{"compound": "VNiSi", "space_group": "#216", "method": "PBE", "unit cell volume [Å³]": 164.7, "number of formula units Z": 4}
{"compound": "HfCoSn", "space_group": "F-43m", "method": "r²SCAN", "volume of the unit cell (12 atoms) [Å³]": 228.0}
{"compound": "V3PbC", "space_group": "#63", "method": "PET-OMAD-S (machine-learned potential)", "volume of the unit cell [Å³]": 279.5, "number of formula units Z": 4, "volume per atom [Å³]": 13.98}
{"compound": "MgS", "space_group": "#186", "method": "r²SCAN", "cell volume (Z = 16) [Å³]": 726.1}
{"compound": "Au4InSb4P8F47", "space_group": "#1", "method": "HSE06+D3", "conventional cell volume [Å³]": 1073, "number of formula units Z": 1}
{"compound": "HfSnS4", "space_group": "#10", "method": "optB88-vdW", "unit cell volume [Å³]": 138.5, "number of formula units Z": 1}
{"compound": "AgHfF7", "space_group": "#4", "method": "r²SCAN+rVV10", "unit cell volume (Z = 2) [Å³]": 228.4}
{"compound": "SnSiS4", "space_group": "#216", "method": "PBE", "volume of the unit cell [Å³]": 1205, "number of formula units Z": 4}
{"compound": "CsSrTeF", "space_group": "#129", "method": "vdW-DF3-opt2", "cell volume V [Å³]": 246.1, "number of formula units Z": 2}
{"compound": "LiYS2", "space_group": "R-3m", "method": "PET-OMat-S (machine-learned potential)", "volume of the conventional unit cell (hexagonal axes) [Å³]": 244.9, "number of atoms in the cell": 12}
{"compound": "rutile VO2", "space_group": "#136", "method": "PBEsol", "cell volume (6 atoms) [Å³]": 58.40}
{"compound": "AgLa2Y", "space_group": "P4/mmm", "method": "r²SCAN", "cell volume (4 atoms) [Å³]": 123.2}
{"compound": "Pb2TeSe", "space_group": "#123", "method": "AM05", "unit cell volume [Å³]": 115.1, "number of formula units Z": 1, "volume per atom [Å³]": 28.78}
{"compound": "LiBa2CuO4", "space_group": "P4/mmm", "method": "PBEsol0", "conventional cell volume (8 atoms) [Å³]": 117.5}
{"compound": "CrSe2", "space_group": "P63/mmc", "method": "r²SCAN+rVV10", "unit cell volume (6 atoms) [Å³]": 113.9, "volume per atom [Å³]": 18.98}
{"compound": "Rb3Al2GaBi3H3", "space_group": "#146", "method": "MACE-MPA-0 (machine-learned potential)", "volume of the unit cell (hexagonal axes) [Å³]": 1032, "number of atoms in the cell": 36}
{"compound": "PtSe", "space_group": "Pm-3m", "method": "r²SCAN", "volume of the unit cell (Z = 30) [Å³]": 1195}
{"compound": "Pt3PdSi4", "space_group": "#6", "method": "PBEsol", "unit cell volume (8 atoms) [Å³]": 118.5, "volume per atom [Å³]": 14.81}
{"compound": "In2PAs", "space_group": "Pmm2", "method": "GFN1-xTB (tight binding)", "conventional cell volume [Å³]": 327.3, "number of formula units Z": 3, "volume per atom [Å³]": 27.27}
{"compound": "TaWZr2C4", "space_group": "P2/m", "method": "HISS+SOC", "volume of the unit cell [Å³]": 91.82, "number of formula units Z": 1}
{"compound": "LaAgAl3", "space_group": "#107", "method": "PBE", "conventional cell volume (Z = 2) [Å³]": 213.0}
{"compound": "Ir2BiAsS2", "space_group": "#4", "method": "PBEsol", "unit cell volume [Å³]": 212.5, "number of atoms in the cell": 12}
{"compound": "CuAu-type NaBi", "method": "r²SCAN+rVV10", "unit cell volume (2 atoms) [Å³]": 55.26}
{"compound": "KAuTl", "space_group": "#62", "method": "r²SCAN", "conventional cell volume (Z = 4) [Å³]": 350.4}
{"compound": "Zn2InCrS5", "space_group": "#7", "method": "r²SCAN+rVV10", "unit cell volume (Z = 4) [Å³]": 744.8, "volume per atom [Å³]": 20.69}
{"compound": "CaAg2ZnF8", "space_group": "#12", "method": "r²SCAN", "unit cell volume (Z = 2) [Å³]": 343.4}
{"compound": "quaternary Heusler MnRhCoSn", "space_group": "#216", "method": "r²SCAN", "unit cell volume [Å³]": 231.9, "number of formula units Z": 4}
{"compound": "Ni5Zr3Te6", "space_group": "#8", "method": "r²SCAN+rVV10", "conventional cell volume [Å³]": 630.8, "number of atoms in the cell": 28, "volume per atom [Å³]": 22.53}
{"compound": "CoAt2", "space_group": "#122", "method": "r²SCAN+rVV10", "unit cell volume (12 atoms) [Å³]": 454.0}
{"compound": "HgTiTeO6", "space_group": "#149", "method": "r²SCAN", "cell volume (9 atoms) [Å³]": 114.6, "volume per atom [Å³]": 12.73}
{"compound": "Ru2Ge", "space_group": "#189", "method": "HSE06", "unit-cell volume [Å³]": 126.2, "number of formula units Z": 3}
{"compound": "SrAgSbSe3", "space_group": "#11", "method": "PBEsol", "cell volume V [Å³]": 307.8, "number of atoms in the cell": 12}